Simulation summary

Q: What does r²SCAN+rVV10 with HSE06 band edges give for C2/m SrBi2O4(100) on Pnma SrTa2O6(001)?
A: The valence offset (film less substrate) is 0.438 eV and the conduction offset (film less substrate) is -0.832 eV.

Task: estimate the r²SCAN+rVV10 with HSE06 band edges result for cubic CsPbCl3(110) deposited on cubic La2Hf2O7(110).
Answer: valence offset (film less substrate) 2.17 eV

Task: estimate the r²SCAN+rVV10 with HSE06 band edges result for I41/a BaWO4(101) on I41/amd ScPO4(100).
Answer: valence offset (film less substrate) -0.26 eV and conduction offset (film less substrate) -0.75 eV

Task: estimate the r²SCAN+rVV10 with HSE06 band edges result for R-3c AlF3(01-12) on Fm-3m CaO(100).
Answer: valence offset (film less substrate) -8.37 eV and conduction offset (film less substrate) -2.94 eV

Task: estimate the r²SCAN+rVV10 with HSE06 band edges result for monoclinic ZnV2O6(001) deposited on orthorhombic CrSBr(001).
Answer: valence offset (film less substrate) -0.64 eV and conduction offset (film less substrate) 1.21 eV

Q: What does r²SCAN+rVV10 with HSE06 band edges give for hexagonal ZnO(10-10) deposited on orthorhombic AlInN2(010) [wurtzite (10-10)]?
A: The valence offset (film less substrate) is -0.613 eV and the conduction offset (film less substrate) is -0.607 eV.

Task: estimate the r²SCAN+rVV10 result for tetragonal AlGaAs2(112) [zincblende (110)] deposited on tetragonal MgGeAs2(110) (remark: not checked against measurements).
Answer: valence offset (film less substrate) 0.06 eV and conduction offset (film less substrate) 0.22 eV

Q: What does r²SCAN+rVV10 with HSE06 band edges give for Pnma MoO3(100) on P-4m2 HgCdTe2(100) [zincblende (110)]?
A: The valence offset (film less substrate) is -3.35 eV and the conduction offset (film less substrate) is -0.58 eV.

Q: What does r²SCAN+rVV10 with HSE06 band edges give for rhombohedral CuRhO2(10-14) deposited on cubic Mg2Ge(110)?
A: The valence offset (film less substrate) is -0.964 eV and the conduction offset (film less substrate) is 0.905 eV.

Task: estimate the r²SCAN+rVV10 with HSE06 band edges result for I-42m Cu2CdGeTe4(103) on Fd-3m Si(100), fit 2.
Answer: valence offset (film less substrate) 0.438 eV and conduction offset (film less substrate) -0.153 eV

Q: What does r²SCAN+rVV10 with HSE06 band edges give for orthorhombic GeSe(100) deposited on tetragonal GeO2(100)?
A: The valence offset (film less substrate) is 3.96 eV and the conduction offset (film less substrate) is 1.54 eV.

Task: estimate the r²SCAN+rVV10 with HSE06 band edges result for trigonal GeO2(10-10) deposited on hexagonal InGaO3(0001).
Answer: valence offset (film less substrate) 0.03 eV and conduction offset (film less substrate) 2.16 eV